With LDA, we obtain for In4Se3S [R3m, rhombohedral] a lowest optical phonon at the zone centre (negative if imaginary) of 19.91 cm⁻¹.
Calculations on RhPt6Zn [P4/mmm] with r²SCAN yield a mean interband ε2 from 800 to 2500 nm of 62.
Calculations on V5MgO12 [C2, monoclinic] (+2% [100] uniaxial strain, lateral dimensions fixed) with HSE12s yield a calculated band gap of 1.81 eV.
With HSEsol, we obtain for Y2Ni2O7 [Fd-3m] a volume of 10.3 Å³ per atom.